DFT results

YSc15In32O72 in No. 143 was studied in r2SCAN, where its unit cell volume equals 1496 Å³, its number of atoms in the cell equals 120 and its volume per atom equals 12.47 Å³. Within r2SCAN+rVV10, CoGa15Si8Te8 in No. 5 is found to have a unit cell volume (Z = 2) of 1606 Å³. NaInP in No. 2 was studied in LDA, where its unit cell volume equals 136.9 Å³ and its number of atoms in the cell equals 6. Within r2SCAN, Sc4RhAl3 in No. 123 is found to have a unit cell volume (Z = 1) of 148.3 Å³. Within r2SCAN, Mg6ZnCd3 in No. 8 is found to have a unit cell volume of 432.8 Å³, a number of formula units Z of 2 and a volume per atom of 21.64 Å³. MgYNi2Bi2 in P-3m1 was studied in HSE06, where its unit cell volume equals 120.0 Å³ and its number of formula units Z equals 1. Within PBEsol, Al2AsSb in No. 166 is found to have a unit cell volume (hexagonal axes) of 245.5 Å³ and a number of formula units Z of 3. Within PBEsol, Ag4In3GaO8 in No. 164 is found to have a unit cell volume (16 atoms) of 223.0 Å³ and a volume per atom of 13.94 Å³.